Computed values

Ag6TeS6 in R-3m by SevenNet-0 (machine-learned potential) => volume of the unit cell (hexagonal axes, Z = 3) 856.6 Å³
tetragonal InZnCdLiTe4 in #82 by HSE06 => cell volume V 519.7 Å³, number of formula units Z 2
monoclinic SnHf6SiO16 in #12 by SevenNet-0 (machine-learned potential) => unit-cell volume 581.3 Å³, number of formula units Z 2
Dy3Ga5O12 in Ia-3d by PBEsol => volume of the unit cell (160 atoms) 1840 Å³, volume per atom 11.50 Å³